DFT results

Calculations on triclinic CrZnP2O7 in P1, no. 1 with HSE06 hybrid DFT (remark: another spin order may be lower) yield a total magnetic moment per formula unit of 4.00 μB.
Calculations on trigonal MnNaS2O8 in P321, no. 150 with PBE+U (remark: another spin order may be lower) yield a total magnetic moment per formula unit of 4.00 μB.
Calculations on cubic Cu6SiO8 in F-43m, no. 216 with HSE06 hybrid DFT (remark: another spin order may be lower) yield a total magnetization per formula unit of 6.0 μB.
Calculations on rhombohedral Ni9Mg2Nd in R-3m, no. 166 with r2SCAN meta-GGA (remark: 4f moments left out) yield a net magnetic moment of 3.2 μB/formula unit.
Calculations on triclinic Zr24AsO47 in P1, no. 1 with r2SCAN meta-GGA yield a total magnetic moment of 0.00 μB/formula unit.
With r2SCAN meta-GGA, we obtain for monoclinic AgAsO3 in C2/m, no. 12 a total magnetic moment of 0.00 μB/formula unit.
Calculations on trigonal Rh3Ni2LaH6 in P3m1, no. 156 with r2SCAN meta-GGA yield a net moment of 0.00 μB/formula unit.
With r2SCAN+rVV10, we obtain for hexagonal ruthenium monosilicide in P63/mmc, no. 194 a net magnetic moment of 0.00 μB per formula unit.
With HSE06 hybrid DFT, we obtain for Cs3WMoN5 in R3c a magnetic moment per formula unit of 0.00 μB.
Calculations on tetragonal AuCo2Y3 in P4/mmm, no. 123 with r2SCAN meta-GGA yield a total spin moment of 0.00 μB/formula unit.
With r2SCAN+rVV10, we obtain for BiSc3O6 in P21/c a magnetic moment of 0.00 μB/formula unit.
With r2SCAN meta-GGA, we obtain for Ir3Zn2Ge in P4/nmm a magnetic moment of 0.00 μB/formula unit.